First-principles data

- MgSiP₂ (Pna2₁), point defect V_P, 4a position with (x, y, z) = (0.1, 0.15, 0.4): r2SCAN with HSE06 band edges (remark: further charges may be stable) zero phonon line (electron capture at charge +1) 1.37 eV, relaxation energy (electron capture at charge +1) 0.28 eV, mean phonon energy (electron capture at charge +1) 34 meV, lower bound on the Huang Rhys factor (electron capture at charge +1) 8.1, classical barrier to nonradiative capture (electron capture at charge +1) 1.05 eV, emission peak if radiative (electron capture at charge +1) 1.09 eV